- Sr2CaS3 (P-3m1, trigonal): MACE-MPA-0 (machine-learned potential) cell volume (6 atoms) 157.8 Å³
- Zr5Te2Se2 (C2/m): MACE-MPA-0 (machine-learned potential) volume of the conventional unit cell 430.3 Å³, number of formula units Z 2
- CdHgZnS3 (Imm2, orthorhombic): PET-OMAD-S+D3(BJ) (machine-learned potential) cell volume (Z = 2) 267.1 Å³, volume per atom 22.26 Å³
- Mg2Cd (Cmcm, orthorhombic): SevenNet-0 (machine-learned potential) cell volume V (Z = 4) 262.6 Å³